Calculations on tetragonal BePb3S4 (space group I-42m, No. 121) with PBEsol yield a cell volume (16 atoms) of 448.3 Å³.
Calculations on hexagonal LaIr (space group P63/mmc, No. 194) with r²SCAN yield a unit-cell volume of 100.4 Å³ and a number of atoms in the cell of 4.
Calculations on rhombohedral LuAuH2F2 (space group R3m, No. 160) with PBE+D3(BJ) yield a conventional cell volume (hexagonal axes, 18 atoms) of 262.7 Å³ and a volume per atom of 14.59 Å³.
Calculations on orthorhombic Ti2Mn3Pt5Sb5 (space group Imm2, No. 44) with r²SCAN yield a unit cell volume of 603.0 Å³, a number of atoms in the cell of 30 and a volume per atom of 20.10 Å³.
With PBEsol, we obtain for Pb5CdS6 (space group C2/m) a cell volume of 592.9 Å³, a number of atoms in the cell of 24 and a volume per atom of 24.70 Å³.
Calculations on monoclinic ZrSi5Ge6 (space group C2, No. 5) with PBE yield a unit-cell volume (24 atoms) of 563.2 Å³.
With r²SCAN, we obtain for sodalite-type tetracalcium trialuminate a cell volume V of 679.4 Å³ and a number of formula units Z of 2.
Calculations on MnCuZn6 (space group P4/mmm) with r²SCAN yield a unit cell volume of 108.1 Å³ and a number of atoms in the cell of 8.
Calculations on Sr2GaBr (space group Cmcm) with r²SCAN+rVV10 yield a volume of the conventional unit cell (16 atoms) of 505.8 Å³ and a volume per atom of 31.61 Å³.
Calculations on trigonal PrAg3Sb2 (space group P-3m1, No. 164) with SevenNet-0 (machine-learned potential) yield a unit cell volume (Z = 1) of 141.7 Å³.
With r²SCAN, we obtain for LaPdBi (space group F-43m) a conventional cell volume (Z = 4) of 332.0 Å³.
Calculations on orthorhombic TiNbW2Al12 (space group Pmmm, No. 47) with PBEsol yield a conventional cell volume (Z = 1) of 242.6 Å³.
With PBEsol, we obtain for tetragonal InAl4Sb5 (space group I-4m2, No. 119) a unit cell volume (20 atoms) of 603.8 Å³ and a volume per atom of 30.19 Å³.
With r²SCAN, we obtain for orthorhombic CsBeScSe3 (space group Cmcm, No. 63) a volume of the conventional unit cell of 645.1 Å³, a number of atoms in the cell of 24 and a volume per atom of 26.88 Å³.
With MACE-MPA-0 (machine-learned potential), we obtain for HfZnO3 (space group R32) a unit cell volume (hexagonal axes) of 359.6 Å³ and a number of atoms in the cell of 30.
With PET-OMat-S (machine-learned potential), we obtain for tetragonal RuIn3 (space group P42/mnm, No. 136) a unit cell volume of 369.7 Å³, a number of atoms in the cell of 16 and a volume per atom of 23.10 Å³.